First-principles data

Crystal  Symmetry  Case  Method  Remark  Formation energy for EF in the middle of the band gap [eV]
inverse spinel Zn2SnO4  Imma  Dy on Zn's site, site 4e at 0 0.25 0.64, in the growth that favours it most  r2SCAN with HSE06 band edges  further charges may be stable  0.06
Al2Te5  C2/m  Al vacancy, in the growth that favours it most  r2SCAN+rVV10 with HSE06 band edges  further charges may be stable  0.69
Al3Sr3Ge2SbO14  P321  oxygen-site fluorine (F_O), 2d position, fractional coordinates 1/3, 2/3, 0.82, growth conditions that best promote this defect  r2SCAN with HSE06 band edges  -  0.61
ScWN3  P21/m  Zr on Sc's site, in equilibrium with the phases into which the crystal would decompose  r2SCAN with HSE06 band edges  further charges may be stable  -0.59
LiCuCO3  P21/c  interstitial Li, in the growth that favours it most  r2SCAN with HSE06 band edges  further charges may be stable  2.50
Rh2O3(II)-type Al2O3  -  hydrogen interstitial (H_i), at the chemical potential limit most favorable to the defect  r2SCAN with HSE06 band edges  -  2.38
Si-I  -  substitutional gallium dopant (Ga_Si), at the chemical potential limit most favorable to the defect  r2SCAN with HSE06 band edges  -  0.57
ZnSr2O3  Pnma  zinc-on-strontium antisite defect (Zn_Sr), 4c position, (x, y, z) = (0.22, 0.25, 0.95), growth chemical potentials minimizing the defect's E_form  r2SCAN with HSE06 band edges  -  1.31